## B2 RuGa [Pm-3m, no. 221], +2% (110) biaxial strain
LDA results
frequency of the lowest Γ-point optical mode (negative values denote imaginary frequencies): 190.4 cm-1

## delafossite LaCuO2, pressurized to 16 GPa
PBEsol results
frequency of the lowest Γ-point optical mode (negative values denote imaginary frequencies): 106.7 cm-1

## calcium selenate [Cmcm, no. 63]
PBEsol results
frequency of the lowest Γ-point optical mode (negative values denote imaginary frequencies): 46.38 cm-1
relative permittivity εr (electronic contribution, averaged over directions): 3.053
zero-frequency electronic refractive index (directional average): 1.747

## Ru2GeTa [P4/mmm, no. 123]
MACE-MPA-0 (machine-learned potential) results
frequency of the lowest Γ-point optical mode (negative values denote imaginary frequencies): 120.6 cm-1

## Al2PAs [R-3m]
GFN1-xTB (tight binding) results
frequency of the lowest Γ-point optical mode (negative values denote imaginary frequencies): 155.6 cm-1

## AlB2-type lutetium diboride [P6/mmm, no. 191]
PBEsol results
frequency of the lowest Γ-point optical mode (negative values denote imaginary frequencies): 362.9 cm-1
300 K lattice-scattering resistivity in the basal plane: 9.172 μΩ·cm
phonon-induced electrical resistivity in the c direction at 300 K: 10.39 μΩ·cm
electron-phonon coupling parameter: 0.356
mean free path le of conduction electrons at 300 K: 11.74 nm

## rock-salt NaCl [Fm-3m], +1.5% biaxial strain in the (001) plane, other dimensions held
r²SCAN results
frequency of the lowest Γ-point optical mode (negative values denote imaginary frequencies): 161.3 cm-1

## iron diboride [Pnma, no. 62], +2% (010) biaxial strain
r²SCAN results
frequency of the lowest Γ-point optical mode (negative values denote imaginary frequencies): 240.1 cm-1

## cadmium dichloride [R-3m, no. 166], uniaxial strain ∥ [11-20]: +2.4%, transverse dimensions constant
PET-MAD-S 1.6+D3(BJ) (machine-learned potential) results
frequency of the lowest Γ-point optical mode (negative values denote imaginary frequencies): 128.3 cm-1

## 3R β-indium sesquiselenide
LDA results
frequency of the lowest Γ-point optical mode (negative values denote imaginary frequencies): -43.71 cm-1

## MgZnO2 [P-6m2, no. 187], -1% (0001) biaxial strain
PBEsol results
frequency of the lowest Γ-point optical mode (negative values denote imaginary frequencies): 189.3 cm-1
Tr(κL)/3 at 300 K: 26.92 W/m·K
lattice thermal conductivity perpendicular to the c axis at 300 K: 22.22 W/m·K
c-axis component of the lattice thermal conductivity tensor at 300 K: 36.30 W/m·K
lattice thermal conductivity (κxx + κyy + κzz)/3 at 300 K with one isotope per element: 28.05 W/m·K

## lithium borocarbide [P63/mmc, no. 194], pressurized to 12 GPa
PET-MAD-S 1.6 (machine-learned potential) results
frequency of the lowest Γ-point optical mode (negative values denote imaginary frequencies): 198.7 cm-1
Tr(κL)/3 at 300 K: 98.15 W/m·K
lattice thermal conductivity perpendicular to the c axis at 300 K: 133.3 W/m·K
c-axis component of the lattice thermal conductivity tensor at 300 K: 27.84 W/m·K
lattice thermal conductivity (κxx + κyy + κzz)/3 at 300 K with one isotope per element: 121.3 W/m·K